trigonal SrZrTeO6 (space group P312) was studied in r2SCAN meta-GGA, where its ΔHf equals -2.53 eV per atom.
Within r²SCAN+rVV10, tetragonal Cs2KAg2Br7 (space group I4/mmm) is found to have a CIELAB lightness L* of 30, a colour parameter a* of 29, a b* coordinate in CIELAB colour space of 26 and a C*ab of 39.
Within DFT (PBEsol), LuAl2Ga2N5 (space group R3m) is found to have a calculated lowest direct band-gap energy E_dir of 2.228 eV.
Within DFT (PBEsol), monoclinic Ba3Zn2Sn3Pb (space group Cm) is found to have an average distance between Sn and its 3 nearest neighbours of 2.783 Å and an average distance between Pb and its 3 nearest neighbours of 2.775 Å.
Within r²SCAN+rVV10, rhombohedral Sr3US6 (space group R-3c) is found to have an rms atomic displacement of strontium per Cartesian direction at 298 K of 0.110 Å, an rms atomic displacement of uranium per Cartesian direction at 298 K of 0.082 Å and an rms atomic displacement of sulfur per Cartesian direction at 298 K of 0.113 Å.
Within HSE06 hybrid DFT, the Rh_{Zr} defect in melt-quenched amorphous ZrO2 (remark: this method failed its lab check; a learned potential made the glass) is found to have a standard deviation of the (+1/0) charge transition level above the VBM across sites of 0.39 eV, a standard deviation of the (0/-1) charge transition level above the VBM across sites of 0.23 eV, a standard deviation of the (-1/-2) charge transition level above the VBM across sites of 0.29 eV, a standard deviation of the (-2/-3) charge transition level above the VBM across sites of 0.33 eV and a standard deviation of the (+1/-1) charge transition level above the VBM across sites of 0.20 eV.
Within AM05, the (110) surface of BaPdSn (space group P213) (10.0 Å film) is found to have a WF of 1.95 eV.
Within HSE06 hybrid DFT, triclinic NiAg2Cu2Ir2 (space group P1) (P1 ordering, 46% unlike pairs) (remark: doubtful: it includes the strain energy of another functional's geometry) is found to have a ΔHf of 0.28 eV per atom.
Within r2SCAN meta-GGA, Mg2Pd3Zn6 (space group P-1) is found to have a ρ × λ (worst axis) of 17.6 ×10⁻¹⁶ Ω m².
Zr2PdCu (space group Amm2) was studied in r2SCAN meta-GGA, where its Bader partial charge averaged over Zr sites equals 1.46 e, its Bader partial charge averaged over Pd sites equals -1.68 e and its Bader partial charge averaged over Cu sites equals -1.24 e.
Within r²SCAN+rVV10 with HSE06 band edges, K on Ba's site in Ba4In2Te2Se5 (space group P4/mbm) (site 4e at 0 0 0.29) (remark: further charges may be stable) is found to have an unpaired electron number in the q = 0 state of 1 and an unpaired electron number in the q = -1 state of 0.00.
tetragonal Ti4RhZn (space group P4/mmm) was studied in r2SCAN meta-GGA, where its modulus of rigidity equals 74.1 GPa, its tensile modulus equals 190 GPa, its Poisson's ratio ν equals 0.28, its crystallographic density Dx equals 6.36 g/cm3, its B equals 143 GPa and its universal elastic anisotropy index equals 0.79.
Within r²SCAN+rVV10, NbB (010) grown on Bi2O2Se (103) is found to have a minimum distance across the interface d_min of 2.02 Å and an interface dipole potential of -0.0736 eV.
Within r²SCAN+rVV10 and r²SCAN, TiP2S6 (space group Fdd2) is found to have a vibrational frequency with the highest IR intensity of 292 cm⁻¹, an intensity of the strongest IR band of 943 km/mol, an IR intensity summed over all modes of 4996 km/mol and a largest ωLO among the polar modes of 623 cm⁻¹.
orthorhombic Nb6Mo5Ni (space group Immm) was studied in DFT (PBEsol), where its density of states within about 0.4 eV of the Fermi energy equals 0.728 states/eV per atom, its shear modulus (VRH average) equals 87.99 GPa, its VRH Young's modulus equals 233.6 GPa, its Poisson's ratio (Hill) equals 0.327, its longitudinal sound velocity vl (polycrystalline) equals 6.008 km s⁻¹ and its speed of sound (shear waves, polycrystal) equals 3.044 km s⁻¹.
tetragonal RuPt (space group P4/mmm) (applied [100]–[001] shear of +2.25%) was studied in vdW-DF-cx, where its lowest optical-branch frequency at the BZ center (negative for an imaginary mode) equals 156.9 cm⁻¹.
Within r²SCAN+U, trigonal LiTlNpF6 (space group P-31c) is found to have an EFG tensor eigenvalue Vzz for F of 2.60 ×10²¹ V/m² and an EFG asymmetry parameter η at the F site of 0.75.
tetragonal TiNbMo6 (space group P4/mmm) was studied in MACE-MPA-0 (machine-learned potential) (remark: without LO-TO splitting), where its ω_max(Γ) equals 272 cm⁻¹.
La2O2Se (01-11) grown on La2O2S (01-11) was studied in r²SCAN+rVV10, where its separation work equals 1.48 J/m², its minimum distance across the interface d_min equals 2.43 Å and its interface dipole potential equals 0.286 eV.
orthorhombic Ca2ZrO4 (space group Pbam) (for T = 600 K) was studied in r2SCAN meta-GGA, where its lattice thermal conductivity (kL) equals 4.4 W m⁻¹ K⁻¹, its lattice contribution to thermal conductivity in the isotopically pure limit equals 4.4 W m⁻¹ K⁻¹, its κL at 100 nm grain size equals 3.7 W m⁻¹ K⁻¹, its lattice heat diffusivity equals 1.5 mm²/s, its constant-volume heat capacity equals 2.95 MJ/(m³ K) and its heat-capacity-weighted relative anharmonic linewidth (% of phonon frequency) equals 4.7.
Within r2SCAN meta-GGA, trigonal YScCu2Ga2 (space group P-3m1) is found to have a Fermi-level density of states of 0.35 per eV per atom.
Within r²SCAN + spin-orbit coupling, orthorhombic Cu2HgSiS4 (space group Pmn21) (remark: The undoped crystal's own electrons and holes change the coefficient by 10 μV/K or more up to 10¹⁸ per cm³ at 600 K and up to 10¹⁹ at 900 K, and the second set's often at heavier doping and lower temperature too. Those values, of which some even have their sign reversed, hang on the gap, and on giving electrons and holes the same relaxation time. r2SCAN usually makes a gap too narrow. HSE06 gives these bands a gap of 1.64 eV) is found to have a Seebeck coefficient α at 600 K without doping of -445 μV/K and a Seebeck coefficient α at 900 K without doping of -307 μV/K.
monoclinic Y6PTe3Se2 (space group C2/m) was studied in r²SCAN+rVV10, where its ρ × λ (worst axis) equals 59.6 ×10⁻¹⁶ Ω m².
Na2Ti3O7 (space group P21/m) was studied in DFT (PBE), where its highest zone-centre mode frequency (LO/TO splitting included) equals 911 cm⁻¹.